When Ni4 Pd3 Pt1 (I4/mmm) (-1.5% biaxial strain in the (001) plane) is calculated with DFT (PBEsol), the mean density of states in a window of roughly ±0.2 eV centred on E_F is 1.542 states/eV per atom, the spin polarisation in the vicinity of the Fermi level is -68.49 %, the maximum atom-resolved spin moment is 0.742 μ_B, the strain energy is 4.435 meV atom⁻¹ and the ⟨σ_∥⟩ (tension positive) is -3.773 GPa. We ran HSE06 hybrid DFT on ordered Hf₀.₅Ti₂.₅C₂ (P3m1) (at 16 GPa) and found that its mean density of states in a window of roughly ±0.2 eV centred on E_F is 0.192 states/eV per atom. When ordered Sr₀.₂Ca₀.₈Ag (P4/mmm) is calculated with DFT (PBEsol), the mean density of states in a window of roughly ±0.2 eV centred on E_F is 0.689 states/eV per atom. We ran DFT (PBEsol) on the (100) surface plane of Hf1 Zn8 (I4/mmm) (8.3 Å film) and found that its mean density of states in a window of roughly ±0.2 eV centred on E_F is 0.386 states/eV per atom.